Within r²SCAN + SOC, electron carriers in Br₅RbSn₂ (space group I4/mcm) is found to have a highest power factor over relaxation time (with a coefficient of at least 100 microvolt per K, 600 K) of 14 ×10¹⁰ W/(m K² s) and a highest power factor over relaxation time (with a coefficient of at least 100 microvolt per K, 900 K) of 28 ×10¹⁰ W/(m K² s).

Within DFT-r2SCAN, Ca₈Ga₂Sn (space group C2/m) is found to have a site moments (Ga) of -0.05 μB and a site moments (Sn) of -0.05 μB.

LaNiGeN (space group P4/nmm) was studied in PET-OMat-S (machine-learned potential), where its lowest optical phonon at the zone centre (negative if imaginary) equals 93.46 cm⁻¹.

Within DFT-HSE06, BiF₄Tl (space group P2₁/m) is found to have a calculated least direct gap of 4.98 eV, a calculated band gap with spin-orbit coupling of 4.27 eV and a calculated least direct gap with spin-orbit coupling of 4.76 eV.

Within PET-OMat-S (machine-learned potential), BaHfP₂ (space group R3̄m) is found to have a volume of 24.7 Å³ per atom.

Cr₃Cu₂MnS₈ (space group Pmna) was studied in DFT-r2SCAN, where its elastic constant (C11) equals 153 GPa, its elastic constant (C12) equals 65.0 GPa, its elastic constant (C13) equals 70.1 GPa, its elastic constant (C22) equals 152 GPa, its elastic constant (C23) equals 70.0 GPa and its elastic constant (C33) equals 148 GPa.

Within HSE06 + SOC, BeHg₄Se₅ (space group I4̄) is found to have a undoped Seebeck coefficient (300 K) of -700 μV/K, a undoped Seebeck coefficient (600 K) of -341 μV/K and a undoped Seebeck coefficient (900 K) of -226 μV/K.

Ag₂InSr₄ (space group R3̄m) was studied in DFT-r2SCAN, where its permittivity at 633 nm (ε1) equals -8.3 and its permittivity at 633 nm (ε2) equals 6.5.

KNiPaS₄ (space group P1̄) was studied in DFT-r2SCAN, where its electron mass (at 6° from a) equals 9.5 m_e and its electron mass (at 17° from the normal to the ac plane) equals 44 m_e.

MgMn₅O₈ (space group I4̄m2) (for T = 300 K) was studied in r²SCAN+U, where its cubic forces at classical thermal displacements percent of harmonic equals 16, its four phonon percent of heat carrying phonons scattering equals 5 and its tunnelling percent of conductivity equals 4.

Within r²SCAN+rVV10, Al₄CsCuGe₄MgS₁₂ (space group I4̄) is found to have an energy of formation of -0.95 eV per atom.

Within DFT-r2SCAN, Mo2CoRh5 (space group Amm2) is found to have a shear modulus of 134 GPa, a Young's modulus of 346 GPa, a Poisson ratio of 0.29, a density of 11.6 g/cm³, a hydrostatic bulk modulus of 278 GPa and a universal anisotropy index of 0.11.

Within r²SCAN+SOC, NbNi₅Sn₅Zr₄ (space group R3m) is found to have a density of states within about 0.4 eV of the Fermi level of 0.302 states/eV per atom.

Within DFT-r2SCAN, SrTa2O6 (space group Pnma) is found to have a quadrupole coupling size (Ta) of 828 MHz and a highest NQR line (Ta) of 172 MHz.

Within r²SCAN+rVV10, BiIn₃ (space group P4/mmm) is found to have an absorption of a small sphere in water (400 to 700 nm) of 7.8 μm²/μm³ and an absorption of a small sphere in water (700 to 1350 nm) of 1.4 μm²/μm³.

Within DFT-r2SCAN, a Ge₇Si₂₅(2̄12) slab (space group P1) (remark: may be polar) is found to have a surface energy of 1.55 J/m².

Within Meep, on r²SCAN, Sc3IrSi3 (space group Pnma) is found to have a wire-grid extinction ratio at 248 nm of 34.2 dB and a wire-grid transmittance at 248 nm of 44 %.

The (11-20) surface of SrPdTeO6 (space group P312) (ending in 2 O over O) was studied in DFT-r2SCAN, where its filled surface states above valence top equals 1.13 eV, its empty surface states below conduction bottom equals 0.46 eV and its tensile surface stress averaged over directions equals 0.5 N/m.

MnO₆SbZn₂ (space group P1) was studied in r²SCAN+U, where its rms displacement at 298 K (Zn, a) equals 0.074 Å, its rms displacement at 298 K (Zn, b) equals 0.071 Å, its rms displacement at 298 K (Zn, c) equals 0.090 Å, its rms displacement at 298 K (Mn, a) equals 0.059 Å, its rms displacement at 298 K (Mn, b) equals 0.062 Å and its rms displacement at 298 K (Mn, c) equals 0.058 Å.

a Bi₂La₄O(101) slab (space group I4/mmm) (terminated by LaO over La and, on the other side, terminated by La over Bi) was studied in r²SCAN+rVV10, where its mean surface energy equals 0.94 J/m² and its mean tensile surface stress averaged over directions equals 0.9 N/m.

A N_{S} center in CuS₇SnTb₃ (space group P6₃) (Wyckoff position 2b at (1/3, 2/3, 0.81)) was studied in r²SCAN with HSE06 band edges (remark: further charges may be stable), where its zero phonon line (electron capture at charge 0) equals 1.77 eV, its relaxation energy (electron capture at charge 0) equals 0.44 eV, its mean phonon energy (electron capture at charge 0) equals 23 meV, its lower bound on the Huang Rhys factor (electron capture at charge 0) equals 18.9, its classical barrier to nonradiative capture (electron capture at charge 0) equals 1.02 eV and its emission peak if radiative (electron capture at charge 0) equals 1.34 eV.

Within r²SCAN+rVV10, Br₉Cs₃KPu₂ (space group C2/m) is found to have a sizes of spin moments (with spin-orbit coupling, Pu) of 4.99 μB.

An Al_{Mg} center in double perovskite lanthanum magnesium titanate (under the most favorable growth conditions for the defect) was studied in r²SCAN with HSE06 band edges (remark: further charges may be stable), where its formation energy with Fermi level in mid gap equals -1.40 eV.

Electron carriers in chalcopyrite zinc germanium diphosphide (space group I4̄2d) was studied in r²SCAN + SOC, where its Seebeck coefficient at 300 K (doping 1e+18 per cm³) equals -505 μV/K, its Seebeck coefficient at 300 K (doping 1e+19 per cm³) equals -309 μV/K, its Seebeck coefficient at 300 K (doping 1e+20 per cm³) equals -136 μV/K and its Seebeck coefficient at 300 K (doping 1e+21 per cm³) equals -59 μV/K.

Within r²SCAN+U+rVV10, Cl₁₀Cs₃NW₂ (space group I4/mmm) is found to have a hole mass (in the ab plane) of 36 m_e.

As₂BaPdPt (space group I4/mmm) was studied in DFT-r2SCAN, where its bulk modulus equals 94 GPa.

P-type carriers in orthorhombic calcium dibromide was studied in HSE06 + SOC, where its highest power factor over relaxation time (with a coefficient of at least 100 microvolt per K, 300 K) equals 3.4 ×10¹⁰ W/(m K² s).

Within r²SCAN+rVV10, C₇H₈N₆O₂S (space group P1̄) is found to have a gap slope with pressure of 45.3 meV/GPa, a calculated gap slope with log volume of -0.63 eV, a calculated least direct gap slope with log volume of -0.71 eV and a hydrostatic bulk modulus of 13.8 GPa.

IrMo₃Nb₃Ru (space group Pmm2) was studied in DFT-PBEsol, where its lowest optical phonon at the zone centre (negative if imaginary) equals 65.67 cm⁻¹.

Ba₃BiN₂ (space group Cmcm) was studied in r²SCAN+rVV10, where its density equals 5.89 g/cm³.

Within PET-OMAD-S (machine-learned potential), Pb₂Rh (space group Fm3̄m) is found to have a lowest optical phonon at the zone centre (negative if imaginary) of 102.3 cm⁻¹.

A freestanding sheet of HfS₈SnV₂ (space group Pm) (1L nanosheet) was studied in r²SCAN+D3(BJ), where its cleavage energy equals 0.37 J/m².